We ran PBEsol+D3(BJ) on tetragonal ZnCdS2 (#115) and found that its unit cell volume is 84.56 Å³ and its number of formula units Z is 1.
When orthorhombic Hf2KTe6 (#38) is calculated with r2SCAN+rVV10, the unit cell volume (Z = 2) is 558.2 Å³.
We ran r2SCAN meta-GGA on Mn2FeRhSi (P21) and found that its conventional cell volume is 268.8 Å³ and its number of atoms in the cell is 20.
When cubic BiRuO3 (#221) is calculated with GGA-PBEsol, the unit-cell volume is 60.45 Å³ and the number of atoms in the cell is 5.
When MgFe4Pt5 (P4/mmm) is calculated with r2SCAN meta-GGA, the unit cell volume is 142.0 Å³, the number of formula units Z is 1 and the volume per atom is 14.20 Å³.
When hexagonal TiN (#194) is calculated with r2SCAN meta-GGA, the unit cell volume is 44.48 Å³ and the number of atoms in the cell is 4.
We ran GGA-PBEsol on orthorhombic HfSc2Se4 (#65) and found that its conventional cell volume (Z = 2) is 301.4 Å³.
We ran EAM (force field) on orthorhombic CoTa5 (#65) and found that its unit-cell volume (12 atoms) is 202.7 Å³.
We ran r2SCAN+rVV10 on rhombohedral Cd2SeTe (#160) and found that its conventional cell volume (hexagonal axes) is 753.5 Å³, its number of formula units Z is 6 and its volume per atom is 31.40 Å³.
We ran PET-OMat-S (machine-learned potential) on hexagonal La2Cu2GeGa (#187) and found that its unit-cell volume is 134.7 Å³ and its number of atoms in the cell is 6.
We ran PET-MAD-S 1.6 (machine-learned potential) on Cs2Na2HgSb2 (R-3m) and found that its unit cell volume (hexagonal axes, 21 atoms) is 950.7 Å³ and its volume per atom is 45.27 Å³.
When tetragonal BaTiO3 (P4mm) is calculated with MACE-MPA-0 (machine-learned potential), the unit-cell volume (5 atoms) is 67.18 Å³.